Computed values

Calculations on NbNi5 [F-43m] with r²SCAN yield a bulk elastic modulus of 229 GPa. Calculations on tetragonal copper(I) tetrabromoaluminate [I-4] (in the unit cell of CuAlCl4) with PET-MAD-S 1.6 (machine-learned potential) (remark: without LO-TO splitting) yield an ω_max(Γ) of 401 cm-1. Calculations on N on O's site in Ca3Si2O7 [P21/c] with r²SCAN, against HSE06's band edges yield a donor level below the CBM of 5.52 eV and a deepest-level depth for N of 2.11 eV. With r²SCAN+rVV10, we obtain for monoclinic LiB2N2H11 [P21/c] an energy above the ground-state hull of 42 meV atom⁻¹, an atomisation energy per atom of 3.48 eV per atom and a calculated density of 0.94 g/cc. Calculations on orthorhombic PdPt2Ge [Fmmm] with r²SCAN yield a V/N of 15.1 A^3/atom. Calculations on rhombohedral Sn2AuNi2Sb2 [R-3m] with r²SCAN yield a V/N of 20.2 A^3/atom. With PBEsol, we obtain for tetragonal Ga2AgHf [P4/mmm] a DOS within ~0.2 eV of EF of 0.320 states/eV per atom, an unscreened plasma energy averaged over polarisation directions of 5.290 eV, an ωp (basal plane) of 4.862 eV, a c-axis Drude plasma frequency of 6.057 eV, a direction-averaged resistivity scaling figure of merit (ρ0λ) of 13.98 10⁻¹⁶ Ω m² and an in-plane ρλ product of 17.08 10⁻¹⁶ Ω m². Calculations on Cs2CeAs2O6 [C2/m] with r²SCAN+rVV10 shifted to the HSE06 gap yield a computed absorption onset relative to the band gap of 0.20 eV, a photon energy hν at the 10 per micron onset of direct absorption of 2.90 eV, a coefficient of direct absorption for 589 nm light of 0.00 per μm and a maximum theoretical PV efficiency for a 0.5-micrometer-thick absorber (direct absorption only) of 8.4 %. With r²SCAN+rVV10, we obtain for triclinic C13H13CuKN2O3S [P-1] a potassium electric field gradient (Vzz) of 2.53 ×10²¹ V/m², a K-site field-gradient asymmetry parameter of 0.96, a magnitude of e²qQ/h at the K site of 3.69 MHz, a frequency of the uppermost K NQR line of 2.11 MHz, a copper electric field gradient (Vzz) of -5.31 ×10²¹ V/m² and a Cu-site field-gradient asymmetry parameter of 0.79. With r²SCAN+rVV10, we obtain for Cmcm CaAg(001) on P4/nmm SrTiN2(001) (remark: this method failed a lab check: work of separation) a W_sep of 0.93 J/m^2. Calculations on cubic NbHf3O [Pm-3m] with r²SCAN yield an electronic DOS at the Fermi energy of 0.48 per eV per atom. With r²SCAN, we obtain for tetragonal InY2SrO [P4/mmm] a small-sphere absorption in water over the 400–700 nm range of 22 μm²/μm³ and a small-sphere absorption in water over the 700–1350 nm range of 3.8 μm²/μm³.